DFT results

r2SCAN run on HfCuGe2 (P4/nmm) finished: centroid of the Hf-projected phonon DOS = 119 1/cm, centroid of the Cu-projected phonon DOS = 158 1/cm, centroid of the Ge-projected phonon DOS = 172 1/cm